CaB₂C₆ in P6/mmm, hexagonal by r²SCAN+rVV10 => bulk modulus B 143 GPa
SbP₅ in Cm, monoclinic, neutral vacancy on the P sublattice (site 2 of 5), 60-atom simulation cell by HSE06+D3(BJ) (remark: doubtful) => calculated largest spacing between adjacent energy levels near the Fermi level 0.267 eV, calculated ε(lowest unoccupied) − ε(highest occupied) 0.000 eV